Calculated properties

Q: What does r2SCAN meta-GGA give for tetragonal Cu2F4Rb in I41/a?
A: The E_hull is 99 meV atom⁻¹, the cohesion energy is 3.71 eV/atom, the density of states at the Fermi level is 0.45 per eV per atom, the band value of the electronic specific heat coefficient is 7.42 mJ/(mol K²) and the D_calc is 4.45 g/cm3.

Q: What does PBEsol+DMFT give for α-B2Mo in P6/mmm?
A: The electronic specific-heat coefficient γ is 4.095 mJ/(mol K²).
When B2Mo (phase not stated) is measured, the Sommerfeld coefficient is 3.39 mJ/(mol K²).

Q: What does r2SCAN meta-GGA give for Pd2Sn with 8/16 of the Pd sublattice occupied by Ni?
A: The volume change on formation from the elements is -14.63 %, the formation energy relative to the pure elements is -0.3533 eV/atom and the signed distance to the convex hull of competing phases (negative if stable) is 0.0465 eV/atom.

Task: estimate the r2SCAN meta-GGA result for rhombohedral Al4LaPd2Ru in R-3m.
Answer: E_hull 69 meV atom⁻¹, cohesion energy 4.89 eV/atom, density of states at the Fermi level 0.45 per eV per atom, band value of the electronic specific heat coefficient 8.48 mJ/(mol K²) and D_calc 6.51 g/cm3

Task: estimate the r2SCAN meta-GGA result for monoclinic Cu2RhSc8 in C2/m.
Answer: cohesion energy 4.45 eV/atom, density of states at the Fermi level 0.43 per eV per atom, band value of the electronic specific heat coefficient 11.2 mJ/(mol K²) and D_calc 4.39 g/cm3

Task: estimate the r2SCAN meta-GGA result for Sr2Zn2SnSi in P-6m2.
Answer: E_hull 30 meV atom⁻¹, cohesion energy 2.95 eV/atom, density of states at the Fermi level 0.23 per eV per atom, band value of the electronic specific heat coefficient 3.18 mJ/(mol K²), D_calc 4.80 g/cm3 and formation energy with SOC -0.540 eV/atom

Task: estimate the r2SCAN meta-GGA result for tau4-Al3FeSi2 in Pbcn.
Answer: gravimetric heat capacity (T = 300 K) 0.684 J g⁻¹ K⁻¹ and electronic part of the specific heat 1.2 J/(mol K)

Q: What does r2SCAN meta-GGA give for Zr3NiRhPdAl3 in P-6?
A: The E_hull is 0.0 meV atom⁻¹, the cohesion energy is 5.48 eV/atom, the density of states at the Fermi level is 0.38 per eV per atom, the band value of the electronic specific heat coefficient is 8.01 mJ/(mol K²) and the D_calc is 6.80 g/cm3.

Q: What does r2SCAN meta-GGA give for hexagonal FeLa3S7Si in P63?
A: The S_vib(50 K) is 42 J/(mol K), the S_vib(100 K) is 128 J/(mol K), the S_vib(200 K) is 274 J/(mol K), the S_vib(298 K) is 378 J/(mol K), the S_vib(600 K) is 576 J/(mol K) and the S_vib(1000 K) is 726 J/(mol K).

Q: What does PBEsol+DMFT give for monoclinic C4H12Br4CuN2 in C2/c?
A: The electronic specific-heat coefficient γ is 40.66 mJ/(mol K²).

Q: What does r2SCAN meta-GGA give for tetragonal Co2Ge2Tm in I4/mmm?
A: The E_hull is 0.0 meV atom⁻¹, the density of states at the Fermi level is 0.34 per eV per atom, the band value of the electronic specific heat coefficient is 4.05 mJ/(mol K²), the D_calc is 9.38 g/cm3 and the total magnetic moment μ_tot excluding 4f electrons is 0.00 μB per formula unit.

Task: estimate the r2SCAN meta-GGA result for WIr2Zn in P4/mmm.
Answer: E_hull 0.0 meV atom⁻¹, cohesion energy 6.26 eV/atom, density of states at the Fermi level 0.42 per eV per atom, band value of the electronic specific heat coefficient 4.00 mJ/(mol K²), D_calc 18.42 g/cm3 and formation energy with SOC -0.317 eV/atom